DFT results

1. tetragonal HfSiTe (#129): HSE06 + spin-orbit coupling undoped electrical conductivity over relaxation time along the a axis at 300 K 400 ×10¹⁸ per Ω m s, undoped electrical conductivity over relaxation time along the a axis at 600 K 400 ×10¹⁸ per Ω m s, undoped electrical conductivity over relaxation time along the a axis at 900 K 390 ×10¹⁸ per Ω m s, intrinsic c-axis conductivity per unit relaxation time (σc/τ) at T = 300 K 34 ×10¹⁸ per Ω m s, intrinsic c-axis conductivity per unit relaxation time (σc/τ) at T = 600 K 34 ×10¹⁸ per Ω m s, intrinsic c-axis conductivity per unit relaxation time (σc/τ) at T = 900 K 34 ×10¹⁸ per Ω m s